First-principles data

[r²SCAN+rVV10] BeCdSn2Sb4 (I-42m): shear modulus = 26 GPa, Young's modulus = 67 GPa
[r2SCAN meta-GGA] rhombohedral CsZr₂(AsO₄)₃ (R3̄c): rms displacement along one axis at 298 K (Cs) = 0.177 Å, rms displacement along one axis at 298 K (Zr) = 0.072 Å, rms displacement along one axis at 298 K (As) = 0.077 Å, rms displacement along one axis at 298 K (O) = 0.123 Å
[r²SCAN with HSE06 band edges] Gd₃Si₅ deposited on O-terminated diamond(100) (remark: this method failed its lab check; 4f levels left out): electron barrier = 2.91 eV, hole barrier = 2.39 eV
[r2SCAN meta-GGA] tetragonal CaPd₉Bi₂ (P4/mmm): colour CIELAB (L*) = 84, colour CIELAB (a*) = -2, colour CIELAB (b*) = 2, colour CIELAB (C*) = 3
[r²SCAN+rVV10] trigonal Rb₂LiRhCl₆ (P3̄m1): quadrupole coupling size (Li) = 0.038 MHz, highest NQR line (Li) = 0.019 MHz, field gradient Vzz (Rh) = 0.60 ×10²¹ V/m², field gradient's asymmetry (Rh) = 0.00, field gradient Vzz (Cl) = 18.3 ×10²¹ V/m², field gradient's asymmetry (Cl) = 0.11
[RPBE] tetragonal CrAl₃ (I4/mmm), compare: mixture: band gap in RPBE = 0.00 eV
[r2SCAN meta-GGA] orthorhombic Li₂MgGeS₄ (Pmn2₁): energy above hull = 0.0 meV/atom, cohesive energy = 3.77 eV/atom, density = 2.39 g/cm³
[HSE06 hybrid DFT] tetragonal Zr₂Pd₂InSb (I4̄2d): theoretical band gap = 0.65 eV